Calculated properties

| compound | space group | theory | result |
|---|---|---|---|
| LaY2Ni9 | R-3m | DFT-r2SCAN | nickel 3d occupation number per atom 8.8; nickel 3d band centre (filled states only, Fermi level at zero) -1.91 eV |
| CuNi6Zn2 | C2/m, no. 12 | DFT-r2SCAN | C44 116 GPa; C55 67.5 GPa; C66 119 GPa; C15 40.2 GPa; C25 -4.3 GPa; C35 -35.5 GPa |